formula & space group & functional & result \\
\hline
RbThSe2F & P21/m & r2SCAN+rVV10 & principal component of the electric field gradient at the rubidium site -1.71 ×10²¹ V/m²; asymmetry parameter η of the Rb EFG tensor 0.97; size of the Rb NMR quadrupolar coupling C$_{Q}$ 5.51 MHz; highest ν$_{NQR}$(Rb) 3.15 MHz; principal component of the electric field gradient at the thorium site -18.1 ×10²¹ V/m²; asymmetry parameter η of the Th EFG tensor 0.99 \\
AgNi2CoF8 & Cmmm & r2SCAN+U & principal component of the electric field gradient at the cobalt site -10.7 ×10²¹ V/m²; asymmetry parameter η of the Co EFG tensor 0.05; size of the Co NMR quadrupolar coupling C$_{Q}$ 108 MHz; highest ν$_{NQR}$(Co) 23.2 MHz \\